Compound; Symmetry; Method; Electronic permittivity; Ionic permittivity; Refractive index; Birefringence; Reflectance below the gap; Electronic polarisability [Å³ per formula unit]
Cs3Cr2Cl9; P63/mmc, No. 194; r2SCAN+U+rVV10 and HSE06; 2.97; 2.16; 1.72; 0.045; 0.071; 37.2
Zn3CoAl8O16; P-4m2; r2SCAN+U and HSE06; 3.18; 5.39; 1.78; 0.000; 0.079; 26.6
CuNi3O4; Cmmm; r2SCAN+U and HSE06; 5.39; 7.79; 2.32; 0.186; 0.158; 10.5
Sr2P2S6; P21/c, No. 14; DFT-r2SCAN; 4.54; 3.86; 2.13; 0.037; 0.130; 31.3